{"formula": "BiSbAlS4I", "sg": "Cm", "xc": "rVV10", "unit-cell volume (Z = 2) [Å³]": 415.8, "volume per atom [Å³]": 25.99}
{"formula": "gray arsenic", "xc": "vdW-DF2", "remark": "it relaxed far from the starting structure", "unit-cell volume (hexagonal axes) [Å³]": 172.4, "number of atoms in the cell": 6}
{"formula": "In5Al2PAs6", "sg": "Imm2", "xc": "DFT-PBEsol", "unit cell volume [Å³]": 733.7, "number of formula units Z": 2, "volume per atom [Å³]": 26.20}
{"formula": "layered lithium niobite", "xc": "DFT-PBEsol", "conventional cell volume (Z = 2) [Å³]": 75.15}
{"formula": "Cu3Ga", "sg": "P63/mmc", "xc": "DFT-r2SCAN", "cell volume [Å³]": 97.12, "number of atoms in the cell": 8}
{"formula": "Fe3Ir4Al", "sg": "Im-3m", "xc": "DFT-r2SCAN", "conventional cell volume [Å³]": 214.4, "number of atoms in the cell": 16, "volume per atom [Å³]": 13.40}
{"formula": "rock-salt ytterbium monoarsenide", "xc": "HSE06+D3", "volume of the conventional unit cell (Z = 4) [Å³]": 183.2, "volume per atom [Å³]": 22.90}
{"formula": "Sr3CaTi4O12", "sg": "C2", "xc": "r2SCAN+rVV10", "volume of the unit cell (40 atoms) [Å³]": 466.4, "volume per atom [Å³]": 11.66}
{"formula": "In2GaSbAs2", "sg": "Imm2", "xc": "DFT-PBEsol", "cell volume [Å³]": 339.3, "number of formula units Z": 2}
{"formula": "Pb2SnS3", "sg": "Immm", "xc": "TPSS", "volume of the conventional unit cell (Z = 2) [Å³]": 311.7}
{"formula": "InPS", "sg": "C2/m", "xc": "rev-vdW-DF2", "volume of the unit cell (12 atoms) [Å³]": 298.5}
{"formula": "Sr3SiO", "sg": "Pnma", "xc": "SevenNet-l3i5+D3(BJ) (machine-learned potential)", "cell volume (20 atoms) [Å³]": 504.1}
{"formula": "Mg2Lu3In", "sg": "P-3m1", "xc": "MS-PBEl", "unit cell volume (Z = 1) [Å³]": 150.6}
{"formula": "Si5CGe4", "sg": "R3m", "xc": "DFT-r2SCAN", "volume of the unit cell (hexagonal axes) [Å³]": 572.5, "number of atoms in the cell": 30, "volume per atom [Å³]": 19.08}
{"formula": "Pb4SnSTe4", "sg": "R-3m", "xc": "DFT-HSE06", "volume of the conventional unit cell (hexagonal axes, Z = 3) [Å³]": 970.2}
{"formula": "Na3Ba3AsSb2", "sg": "P-62m", "xc": "DFT-PBEsol", "unit cell volume [Å³]": 295.5, "number of atoms in the cell": 9}